Calculated properties

Q: What does rev-vdW-DF2 give for α-germanium(II) sulfide?
A: The unit-cell volume (Z = 4) is 167.3 Å³.

Task: estimate the r2SCAN+U result for Cr2MnNiO6 (space group R3, No. 146).
Answer: unit-cell volume (hexagonal axes, Z = 3) 288.3 Å³

Task: estimate the r2SCAN result for SnAgCuBaS3Se (space group P1, No. 1).
Answer: volume of the unit cell (Z = 1) 203.9 Å³ and volume per atom 25.49 Å³

Task: estimate the r2SCAN+rVV10 result for SrCdAlF7 (space group Pnma).
Answer: volume of the unit cell (40 atoms) 529.6 Å³

Q: What does r2SCAN+U give for Nb6Ti2O11 (space group C2/m, No. 12)?
A: The volume of the conventional unit cell (Z = 2) is 451.1 Å³.

Q: What does PET-OMat-S (machine-learned potential) give for Pt3Ir (space group P4/nmm, No. 129)?
A: The cell volume (Z = 2) is 122.7 Å³ and the volume per atom is 15.34 Å³.

Task: estimate the PBEsol result for Pd2LaAs2 (space group Fmmm, No. 69).
Answer: unit cell volume (20 atoms) 380.3 Å³ and volume per atom 19.02 Å³

Task: estimate the r2SCAN+D4 result for C4H6S4 (space group P-1, No. 2).
Answer: cell volume (Z = 1) 183.3 Å³ and volume per atom 13.09 Å³

Task: estimate the r2SCAN result for Zr2NaN3 (space group P-3m1, No. 164).
Answer: unit cell volume (6 atoms) 77.58 Å³ and volume per atom 12.93 Å³

Task: estimate the r2SCAN result for Tl2Y (space group I4_1/amd, No. 141).
Answer: unit cell volume 642.7 Å³ and number of formula units Z 8

Q: What does PBEsol give for Ga2Se2Te (space group I4_1md, No. 109)?
A: The conventional cell volume is 564.0 Å³ and the number of formula units Z is 4.

Q: What does PBEsol give for Al2NiRu (space group P4/mmm, No. 123)?
A: The cell volume V (4 atoms) is 50.31 Å³.